With VASP (PBE), we obtain for Bi in +3% strained Si(001) in the presence of Br (Δμ = −0.4 eV) an excess surface free energy per unit area of 0.662 J/m2, a clearing chemical potential of -0.983 eV, an absolute chemical potential offset from the nearest phase boundary of 0.53 eV and a ΔE (segregation) of -1.72 eV.
With r2SCAN, for its lowest face, we obtain for RaCeN2 (R-3m) a surface formation energy per unit area of 0.30 J/m2 and a surface ionization energy of 2.53 eV.